First-principles data

According to r²SCAN, BaPd2Ge [Pmmn, #59] has an imaginary part of the interband dielectric function at 3 eV of 7.0 and an imaginary part of the interband dielectric function at 5 eV of 4.9.

According to r²SCAN, KFeAlH6 [P312, #149] has an energy above the hull (EAH) of 0.0 meV/atom, an E_coh of 2.79 eV atom⁻¹ and a density ρ of 2.28 g/cm^3.

According to r²SCAN, Sr8BiSb2AsBr4 [Pm] has a CBM effective mass of 0.28 mₑ.

At the r²SCAN level, γ-potassium carbonate shows a hole effective mass mh* at 3° from [100] of 4.4 mₑ and a b-axis hole effective mass of 6.3 mₑ.

According to r²SCAN+rVV10, SrGa2I4 [C2/m, #12] has a first-neighbor distance r(Ga–I) of 3.11 Å and a first-neighbor distance r(Sr–I) of 3.27 Å.

According to r²SCAN, WPd4 [R-3m] has a density of states at the Fermi energy of 1.08 per eV per atom.

At the r²SCAN level, Y2NiIrGa4 [Amm2, #38] shows a 11 component of the elastic stiffness tensor in Voigt notation of 152 GPa, a 12 component of the elastic stiffness tensor in Voigt notation of 115 GPa, a 13 component of the elastic stiffness tensor in Voigt notation of 52.0 GPa, a 22 component of the elastic stiffness tensor in Voigt notation of 192 GPa, a 23 component of the elastic stiffness tensor in Voigt notation of 82.5 GPa and a 33 component of the elastic stiffness tensor in Voigt notation of 150 GPa.

According to r²SCAN+rVV10 shifted to the HSE06 gap, GaIF [P-1, #2] has a refractive index extrapolated to infinite wavelength of 1.94, an optical dielectric constant of 3.78, a refractive index n (λ = 589 nm) of 2.02, a long-wavelength Δn of 0.526, an optical anisotropy Δn (589 nm) of 0.628 and a constringence of 16.

According to r²SCAN, Zr4NiGe [P4/mcc, #124] has a total magnetic moment per atom of 0.05 Bohr magnetons per atom.

At the r²SCAN+rVV10 level, LaInPo2 [Amm2, #38] shows a cell volume per atom of 33.1 Å3/atom.

According to r²SCAN+rVV10, ordered Cs0.5Rb0.375K0.125Br [R-3m, #166] has a mean Bader atomic volume of cesium of 40.5 Å3, a mean Bader atomic volume of rubidium of 29.8 Å3, a mean Bader atomic volume of potassium of 23.5 Å3 and a mean Bader atomic volume of bromine of 48.7 Å3.

At the r²SCAN+rVV10 level, the monoclinic Lu2WO6 (001)/monoclinic SrBi2O4 (100) interface shows a work of separation per unit area of 0.731 J m-2, a shortest interfacial contact distance of 2.20 Å and an interface dipole Δ of 1.32 eV.

According to r²SCAN, CrRu5Si4 [P4/mmm] has a Cr 3d projected DOS at the Fermi level (states/eV per Cr atom) of 0.81, a Ru 4d projected DOS at the Fermi level (states/eV per Ru atom) of 0.27 and a Si 3p projected DOS at the Fermi level (states/eV per Si atom) of 0.079.

According to r²SCAN+rVV10, RbErZnS3 [Cmcm, #63] (remark: 4f levels left out) has a calculated energy band gap of 3.04 eV.

At the r²SCAN level, Ti6TlInN2 [P4/mmm] (1 + 1 superlattice) shows a ΔEf of -0.93 eV atom⁻¹.

At the r²SCAN level, Cu2Au4GaSb [R-3m, #166] shows a width of the hyperbolic region of 0.00 eV and an average interband contribution to Im(ε) in the 800–2500 nm range of 58.

At the r²SCAN level, Sc3RhIr2Sn3 [P-62m] shows a Vzz(Sn) of 13.1 ×10²¹ V/m² and an asymmetry parameter of the electric field gradient at Sn of 0.28.

At the r²SCAN level, Ba3CuPu2O9 [C2/m, #12] shows a first-neighbor distance r(Cu–O) of 1.99 Å, a first-neighbor distance r(Pu–O) of 2.03 Å and a first-neighbor distance r(Ba–O) of 2.77 Å.

According to r²SCAN, Mn3Sc3Se8 [R-3m, #166] has a m* of holes parallel to the (001) plane of 1.5 mₑ and a c-axis hole effective mass of 1.2 mₑ.

According to GGA-PBEsol, GaAl3InBAs6 [Cm, #8] has a cell volume per atom of 21.9 Å3/atom.

At the r²SCAN level, La2AgAl3 [Fmmm] shows a width of the hyperbolic region of 0.00 eV and an average interband contribution to Im(ε) in the 800–2500 nm range of 28.

According to r²SCAN, TiAs (titanium arsenide) [P-6m2, #187] has a cell volume per atom of 17.6 Å3/atom.

According to r²SCAN, TaNb2In [P4/mmm, #123] has an imaginary part of the interband dielectric function at 0.5 eV of 43, an imaginary part of the interband dielectric function at 0.75 eV of 52, an imaginary part of the interband dielectric function at 1 eV of 59, an imaginary part of the interband dielectric function at 1.25 eV of 43, an imaginary part of the interband dielectric function at 1.5 eV of 36 and an imaginary part of the interband dielectric function at 2 eV of 28.

At the r²SCAN + SOC level, holes in NbNiAs [Pnma] (remark: The undoped crystal's own electrons and holes change the coefficient by 10 μV/K or more up to 10²¹ per cm³ at 300 K, up to 10²¹ at 600 K and up to 10²¹ at 900 K, and the second set's often at heavier doping and lower temperature too. Those values, of which some even have their sign reversed, hang on the overlap, and on giving electrons and holes the same relaxation time. r2SCAN can close a real gap. HSE06 gives these bands no gap) shows an absolute Seebeck coefficient S(T = 300 K) at doping level N = 1e+18 cm⁻³ of 14 μV/K, an absolute Seebeck coefficient S(T = 300 K) at doping level N = 1e+19 cm⁻³ of 15 μV/K, an absolute Seebeck coefficient S(T = 300 K) at doping level N = 1e+20 cm⁻³ of 19 μV/K and an absolute Seebeck coefficient S(T = 300 K) at doping level N = 1e+21 cm⁻³ of 30 μV/K.